At the r2SCAN level, WMn3Pd12 (P4/mmm) shows a Mn-site μ_spin magnitude (incl. SOC) of 4.19 μB and a total spin magnetic moment with spin-orbit coupling of 14.04 μB per formula unit. At the PET-OMAD-S (machine-learned potential) level, LaInSi2 (P-3m1) (biaxially strained by -1.5% in the (11-20) plane) shows a lowest ω_opt(Γ) (< 0 if imaginary) of 55.38 1/cm. According to r2SCAN, LiAmF4 (I41/a) has a magnetic moment per atom of 0.00 μB per atom. According to r2SCAN, SrIrO4 (Cmc21) has a C11 of 338 GPa, a C12 of 73.0 GPa, a C13 of 99.1 GPa, a C22 of 123 GPa, a C23 of 61.5 GPa and a C33 of 182 GPa.